Simulation summary

Y₂CoPdC (space group P4/mmm, #123); PBEsol+DMFT; electronic specific heat coefficient C_el/T 7.370 mJ/(mol K²)
Ni₇Li₃ (space group C2/m, #12); PBEsol+DMFT; electronic specific heat coefficient C_el/T 80.03 mJ/(mol K²)